Computed values

Crystal, Space group, Method, Remark, Result
rhombohedral CuSiAsS, "R3m, no. 160", PBEsol, -, volume of the conventional unit cell (hexagonal axes) 224.5 Å³; number of formula units Z 3
trigonal Ga2Zn2MgSr, "P-3m1, no. 164", PET-OMat-S (machine-learned potential), -, unit cell volume 128.4 Å³; number of atoms in the cell 6
layered perovskite Sr2RuO4, I4/mmm, PET-OMat-S (machine-learned potential), -, cell volume V (Z = 2) 195.9 Å³
YAuZn, P63/mmc, PBE, -, unit cell volume (Z = 2) 125.6 Å³
anatase HfO2, -, PET-MAD-S 1.6 (machine-learned potential), -, unit cell volume 168.6 Å³; number of formula units Z 4
K2PdSe10, Pbam, HSE06, -, unit cell volume (52 atoms) 1631 Å³; volume per atom 31.36 Å³
monoclinic Al2SrO4, "P21, no. 4", LDA, -, unit-cell volume (28 atoms) 367.4 Å³
BaMg(CO3)2, R-3c, r2SCAN, -, unit cell volume (hexagonal axes) 732.0 Å³; number of atoms in the cell 60
cubic SnNbMn2, "Fm-3m, no. 225", r2SCAN, -, conventional cell volume (Z = 4) 265.3 Å³
cubic SnCaF6, "Fm-3m, no. 225", r2SCAN, -, unit cell volume (32 atoms) 598.3 Å³
InAlN2, R-3m, LDA, -, conventional cell volume (hexagonal axes) 123.4 Å³; number of formula units Z 3
monoclinic RhCoBi2O6, "P21/c, no. 14", r²SCAN+U, -, conventional cell volume (20 atoms) 245.0 Å³
monoclinic GaTe, "C2/m, no. 12", HSE06+D3, -, volume of the conventional unit cell (24 atoms) 684.2 Å³
cubic TaMnCu6Se8, "F-43m, no. 216", r2SCAN, -, unit cell volume 1436 Å³; number of formula units Z 4
layered VLiO2, -, r²SCAN0, -, "volume of the unit cell (hexagonal axes, Z = 3) 106.2 Å³; volume per atom 8.850 Å³"
Lu3NbO7, Pnma, MACE-MPA-0+D3(BJ) (machine-learned potential), -, unit-cell volume (44 atoms) 557.8 Å³; volume per atom 12.68 Å³
K2NiCl4, I4/mmm, AM05, doubtful, cell volume V 349.9 Å³; number of atoms in the cell 14
tetragonal PtLaSi3, "I4mm, no. 107", r2SCAN, -, cell volume 183.8 Å³; number of formula units Z 2
cubic Ga2Np, "Fd-3m, no. 227", MACE-MPA-0 (machine-learned potential), -, unit cell volume (24 atoms) 461.2 Å³; volume per atom 19.22 Å³
trigonal AlGaN2, "P3m1, no. 156", PET-OMAD-S (machine-learned potential), -, unit cell volume 131.1 Å³; number of formula units Z 3
tetragonal Al3Ni12Mo, "P4/mmm, no. 123", r2SCAN, -, unit cell volume 177.6 Å³; number of formula units Z 1; volume per atom 11.10 Å³
Rb2PtC2, P-3m1, PBE, -, volume of the conventional unit cell 136.0 Å³; number of formula units Z 1
tetragonal InCdIr4Sr4Si2, "I4mm, no. 107", OFR2, -, conventional cell volume 573.3 Å³; number of formula units Z 2
tetragonal AlInCu2Te4, "I-4, no. 82", BEEF-vdW, -, cell volume 486.1 Å³; number of formula units Z 2
orthorhombic SnInHf, "Cmcm, no. 63", HSE06, -, conventional cell volume (12 atoms) 267.4 Å³
tetragonal CdSiSb2, "I-42d, no. 122", PBEsol, -, volume of the unit cell (16 atoms) 476.1 Å³; volume per atom 29.75 Å³
CuSbTe2, Pnma, r²SCAN+rVV10, -, unit cell volume 459.0 Å³; number of formula units Z 4
cubic Sn2Ru2Lu3Dy5, "F-43m, no. 216", r2SCAN, -, conventional cell volume 2438 Å³; number of atoms in the cell 96; volume per atom 25.40 Å³
tetragonal AgNi2Fe, "P4/mmm, no. 123", PBEsol, -, unit cell volume (Z = 1) 48.67 Å³
monoclinic AgCaTe2, "C2/m, no. 12", r2SCAN, -, volume of the conventional unit cell 506.2 Å³; number of atoms in the cell 16
monoclinic AgErBaS3, "C2/m, no. 12", r2SCAN, -, unit cell volume (Z = 4) 586.1 Å³; volume per atom 24.42 Å³
rhombohedral SnSr3S4, "R3m, no. 160", r²SCAN+rVV10, -, unit-cell volume (hexagonal axes) 648.2 Å³; number of atoms in the cell 24